Calculated properties

rSCAN run on BiOI, 2D sheet, biaxial strain ε_∥ = +1.5% finished: orientationally averaged effective hole mass (harmonic average) = 0.523 m0, strain-induced change in total energy = 4.298 meV atom⁻¹, average in-plane stress (tensile positive) = 1.753 N/m
DFT (PBEsol) run on cubic Sr6ZrSe8 [Fm-3m] finished: orientationally averaged effective hole mass (harmonic average) = 0.525 m0, Voigt–Reuss–Hill shear modulus = 25.85 GPa, polycrystalline Young's modulus (Hill) = 64.18 GPa, second-order elastic constant C11 = 92.87 GPa, second-order elastic constant C12 = 15.56 GPa
DFT (PBEsol) run on hexagonal MoS3 [P63] (remark: doubtful: the gap is so narrow that the bands may be inverted) finished: orientationally averaged effective hole mass (harmonic average) = 0.532 m0
vdW-DF2 run on Mg4ZnSeTe4 [I-4m2] finished: orientationally averaged effective hole mass (harmonic average) = 0.402 m0
MS0 run on YAgTe2 [Pmm2] (remark: doubtful) finished: orientationally averaged effective hole mass (harmonic average) = 0.424 m0
r2SCAN meta-GGA run on monoclinic Ag2CdSiS3Te [Cm], biaxial ε_∥ = +0.8%, (001) plane finished: orientationally averaged effective hole mass (harmonic average) = 0.776 m0, strain-induced change in total energy = 0.465 meV atom⁻¹, average in-plane stress (tensile positive) = 0.423 GPa
r2SCAN+D3(BJ) run on InBiS3 [Cmc21] finished: orientationally averaged effective hole mass (harmonic average) = 0.776 m0
r2SCAN+rVV10 run on tetragonal KLaSn2O6 [I-42m] (remark: doubtful) finished: orientationally averaged effective hole mass (harmonic average) = 1.466 m0
r2SCAN meta-GGA run on Cs2KRbAu2P2 [Pm] (remark: doubtful) finished: orientationally averaged effective hole mass (harmonic average) = 1.382 m0
optB88-vdW run on tetragonal Cu2HOCl [P4mm] (remark: doubtful: the gap is so narrow that the bands may be inverted) finished: orientationally averaged effective hole mass (harmonic average) = 3.479 m0
WC run on monoclinic BaTiS4 [C2/c], biaxial ε_∥ = -2%, (100) plane (remark: doubtful) finished: orientationally averaged effective hole mass (harmonic average) = 1.008 m0
r2SCAN meta-GGA run on rhombohedral InB2Al4N7 [R3m] finished: orientationally averaged effective hole mass (harmonic average) = 0.763 m0
r2SCAN+SOC run on monoclinic ordered Sn0.5Ge0.5S2 [P21] finished: orientationally averaged effective hole mass (harmonic average) = 1.641 m0, enthalpy of mixing ΔH_mix from the P21 end members SnS2 and GeS2 = -16.32 meV atom⁻¹
r2SCAN+rVV10 run on rhombohedral B3N2As [R32] finished: orientationally averaged effective hole mass (harmonic average) = 1.017 m0
TASK run on tetragonal Ga2AlBN4 [P-42m] finished: orientationally averaged effective hole mass (harmonic average) = 0.631 m0
MS2 run on Be2CuInTe4 [I-42m] finished: orientationally averaged effective hole mass (harmonic average) = 0.266 m0
BEEF-vdW run on Ca3PbO5 [P-43m] finished: orientationally averaged effective hole mass (harmonic average) = 1.880 m0
DFT (PBEsol) run on orthorhombic BeCu2Br2Cl2 [Fmm2] finished: orientationally averaged effective hole mass (harmonic average) = 1.267 m0, Voigt–Reuss–Hill shear modulus = 13.92 GPa, polycrystalline Young's modulus (Hill) = 36.42 GPa, highest Gamma-point phonon wavenumber of the calculated cell = 540.0 cm-1, enthalpy of mixing ΔH_mix from the I-42m end members BeCu2Cl4 and BeCu2Br4 = 2.552 meV atom⁻¹, ν_VRH = 0.308
DFT-LDA run on trigonal ordered Hg0.5Mg0.5Te [P3m1] finished: orientationally averaged effective hole mass (harmonic average) = 0.127 m0
r2SCAN+rVV10 run on tetragonal Nb4Rh4Ga2BiSb [I-4] finished: orientationally averaged effective hole mass (harmonic average) = 0.444 m0
DFT (PBEsol) run on monoclinic Al2Hf2O7 [C2/m] finished: orientationally averaged effective hole mass (harmonic average) = 1.651 m0
GLLB-SC run on B-Ta2O5 [C2/c] (remark: doubtful) finished: orientationally averaged effective hole mass (harmonic average) = 4.005 m0
optPBE-vdW run on rhombohedral GaAl4As3P2 [R3m] finished: orientationally averaged effective hole mass (harmonic average) = 0.272 m0
DFT (PBEsol) run on rhombohedral Cd3Mg2S4Se [R3m] finished: orientationally averaged effective hole mass (harmonic average) = 0.388 m0, Voigt–Reuss–Hill shear modulus = 17.16 GPa, polycrystalline Young's modulus (Hill) = 46.81 GPa, second-order elastic constant C11 = 86.05 GPa, second-order elastic constant C12 = 45.83 GPa
r2SCAN meta-GGA run on rhombohedral NaYSSe [R3m] finished: orientationally averaged effective hole mass (harmonic average) = 0.573 m0
r2SCAN meta-GGA run on monoclinic In2Al10AsP7Sb4 [Cm] finished: orientationally averaged effective hole mass (harmonic average) = 0.324 m0
DFT (PBEsol) run on tetragonal SnHgZn2S4 [I-42m], biaxial ε_∥ = -1%, (001) plane finished: orientationally averaged effective hole mass (harmonic average) = 1.327 m0, strain-induced change in total energy = 0.806 meV atom⁻¹, average in-plane stress (tensile positive) = -0.499 GPa
DFT-LDA run on hexagonal CaGaAsO [P63mc] finished: orientationally averaged effective hole mass (harmonic average) = 0.198 m0
DFT (PBEsol) run on Cu2ZnO4 [I41/a], -2.4% biaxial strain in the (001) plane (remark: doubtful) finished: orientationally averaged effective hole mass (harmonic average) = 3.133 m0
r2SCAN+D3(BJ) run on trigonal Lu2CCl2 [P-3m1], with the lattice vectors of Sc2CCl2 finished: orientationally averaged effective hole mass (harmonic average) = 0.956 m0, Voigt–Reuss–Hill shear modulus = 44.81 GPa, polycrystalline Young's modulus (Hill) = 114.1 GPa, second-order elastic constant C11 = 220.0 GPa, second-order elastic constant C12 = 66.83 GPa
DFT-LDA run on rhombohedral BaGa2PbO6 [R-3] (remark: doubtful) finished: orientationally averaged effective hole mass (harmonic average) = 2.074 m0
DFT (PBEsol) run on monoclinic La3YAl4S12 [Pm] finished: orientationally averaged effective hole mass (harmonic average) = 0.541 m0, Voigt–Reuss–Hill shear modulus = 38.66 GPa, polycrystalline Young's modulus (Hill) = 100.8 GPa, ν_VRH = 0.304, polycrystalline P-wave velocity = 5.718 km s⁻¹